DFT results

Formula	Symmetry	Functional	Result
HfTiRhIr	F-43m	r²SCAN	DOS at the Fermi level (SOC included) 1.05 per eV per atom; cohesion energy calculated with SO coupling 6.45 eV per atom
tetragonal La2RuIr3Ge4	P-4m2	r²SCAN	DOS at the Fermi level (SOC included) 0.44 per eV per atom
orthorhombic NbSnSb	Fmmm	r²SCAN	DOS at the Fermi level (SOC included) 0.31 per eV per atom
orthorhombic Ba5PtAu2O	Cmc2_1	r²SCAN	DOS at the Fermi level (SOC included) 0.44 per eV per atom
YbAuSi	Imm2	r²SCAN	DOS at the Fermi level (SOC included) 1.14 per eV per atom
trigonal TaNb2Fe8Al	P3m1	r²SCAN	DOS at the Fermi level (SOC included) 0.71 per eV per atom; cohesion energy calculated with SO coupling 5.14 eV per atom
hexagonal Pd6Ge2Sb	P-62m	r²SCAN	DOS at the Fermi level (SOC included) 0.17 per eV per atom
orthorhombic Zr3NiPt2ZnAl2	Amm2	r²SCAN	DOS at the Fermi level (SOC included) 0.54 per eV per atom; cohesion energy calculated with SO coupling 5.39 eV per atom